Simulation summary

RbLaF4 (Pnma), (100) surface, ending in half a plane of F over F, from the bulk band edges / HSE / E_vac − E_CBM 0.4 eV
Ti2FeNiSb2(0001) surface (R3m, no. 160), Ti-terminated, with Fe beneath, from the bulk band edges / r²SCAN / E_vac − E_CBM 2.5 eV
tungstia (WO3) (Pbcn, no. 60), (110) facet, terminated by WO0.5 (out of WO), with 0.5 O (out of WO) and 2 O beneath, from the bulk band edges / r²SCAN / E_vac − E_CBM 6.6 eV; vs observed: WO3 (P21/c): surface electron affinity = 6.4 eV
scandium orthoarsenate (ScAsO4) (Cmcm, no. 63), (011) facet, terminated by 4 O, with As beneath, from the bulk band edges / r²SCAN / E_vac − E_CBM 4.7 eV
Ba2CaO2F2(103) surface (I4/mmm, no. 139), terminated by half a layer of O, with F beneath, from the bulk band edges / r²SCAN / E_vac − E_CBM 0.6 eV
orthorhombic zinc germanium dinitride(010) surface, N-terminated, with ZnGe beneath, from the bulk band edges / r²SCAN / E_vac − E_CBM 4.0 eV
YZnAsO (P4/nmm), (102) surface, ending in ZnO over As, from the bulk band edges / r²SCAN / E_vac − E_CBM 2.6 eV
cinnabar (mercury(II) sulfide), (11-20) facet, S-terminated, with 2 Hg beneath, from the bulk band edges / r2SCAN+rVV10 / E_vac − E_CBM 4.6 eV
AgPb4O4Cl (P4/n), (101) surface, ending in Pb over OCl and AgPb, from the bulk band edges / r2SCAN+rVV10 / E_vac − E_CBM 3.2 eV
CuMoF6(010) surface (P-1, no. 2), F-terminated, with F and F beneath, from the bulk band edges / HSE / E_vac − E_CBM 5.7 eV
In4GeS4(100) surface (Pa-3, no. 205), S-terminated, with 2 In beneath, from the bulk band edges / HSE / E_vac − E_CBM 4.4 eV
KLuO2(11-20) surface (P63/mmc, no. 194), 6.7 Å thick / HISS+SOC / E_vac − E_CBM 0.8 eV
Al2SeO6(101) surface (Pnnm, no. 58), O-terminated, with AlO beneath, from the bulk band edges / HSE / E_vac − E_CBM 4.0 eV
Ca2VO4(010) surface (Pbam, no. 55), 9.2 Å thick / HSE / E_vac − E_CBM 1.0 eV
La3Mn2Sb3O14(11-20) surface (R-3m, no. 166), terminated by half a layer of La2Sb2, with 2 O beneath, from the bulk band edges / HSE / E_vac − E_CBM 1.8 eV
Li2Ba2SbBi (P-6m2), (11-20) surface, 9.8 Å film / TASK / E_vac − E_CBM 1.1 eV
CsBi2Br7(001) surface (P-1, no. 2), Br-terminated, with Br and Bi beneath, from the bulk band edges / r2SCAN+rVV10 / E_vac − E_CBM 3.7 eV
strontium metaphosphate (SrP2O6) (P21/c, no. 14), (011) facet, O-terminated, with PO2 beneath, from the bulk band edges / r²SCAN / E_vac − E_CBM 1.9 eV
HgCdTe2 (Pmn21), (110) surface, ending in HgCdTe2 over HgCdTe2, from the bulk band edges / HSE / E_vac − E_CBM 4.8 eV
CeY3S6(001) surface (P21/m, no. 11), S-terminated, with YS beneath, from the bulk band edges / r²SCAN / E_vac − E_CBM 3.7 eV
Ba3Er2Cu2PtO10(11-1) surface (C2/m, no. 12), O-terminated, with BaCu beneath, from the bulk band edges / r²SCAN (remark: 4f levels left out) / E_vac − E_CBM 2.7 eV
Cu2ZnSiTe3S(11-1) surface (Cm, no. 8), terminated by half a layer of Zn, with Te beneath, from the bulk band edges / r²SCAN / E_vac − E_CBM 3.8 eV
Cd3BeSe4(210) surface (P-43m, no. 215), Se-terminated, with 2 Cd beneath, from the bulk band edges / HSE / E_vac − E_CBM 4.3 eV
In2GeS4(100) surface (Pnma, no. 62), S-terminated, with Ge beneath, from the bulk band edges / r²SCAN / E_vac − E_CBM 5.0 eV
Al2(SeO4)3 (R-3), (10-14) surface, ending in O over O and AlO, from the bulk band edges / r²SCAN / E_vac − E_CBM 4.2 eV
LaAgTiO4(001) surface (P4/nmm, no. 129), Ag-terminated, with O beneath, from the bulk band edges / r²SCAN / E_vac − E_CBM 3.8 eV
CaMg2F6(20-1) surface (C2/m, no. 12), F-terminated, with Mg beneath, from the bulk band edges / HSE / E_vac − E_CBM 0.9 eV
BaCuO2(O2) (P-1, no. 2), (001) facet, O-terminated, with BaO beneath, from the bulk band edges / HSE / E_vac − E_CBM 3.1 eV
lead carbodiimide (PbCN2) (Pnma, no. 62), freestanding sheet, number of layers: 1 / r2SCAN+rVV10 / E_vac − E_CBM 2.2 eV
Bi2Cu2O2TeSe(101) surface (P4mm, no. 99), Bi-terminated, with O beneath, from the bulk band edges / HSE / E_vac − E_CBM 3.4 eV
SrLaGaS4(011) surface (P21/m, no. 11), S-terminated, with Sr beneath, from the bulk band edges / HSE / E_vac − E_CBM 3.0 eV